{"compound": "BaCaSiO4", "space_group": "No. 156", "method": "r2SCAN", "density [g/cm3]": 4.39, "signed distance to the hull of all other phases (positive above) [meV per atom]": 47, "cohesive energy of the solid [eV/atom]": 6.13}
{"compound": "CaPd2As2", "space_group": "I4/mmm", "method": "r2SCAN", "density [g/cm3]": 7.07, "cohesive energy of the solid [eV/atom]": 4.00, "DOS(E_F) [per eV per atom]": 0.35}
{"compound": "Gd10Mg4Zn5", "space_group": "No. 87", "method": "r2SCAN", "density [g/cm3]": 6.78, "signed distance to the hull of all other phases (positive above) [meV per atom]": 72, "cohesive energy of the solid [eV/atom]": 3.02, "DOS(E_F) [per eV per atom]": 0.73}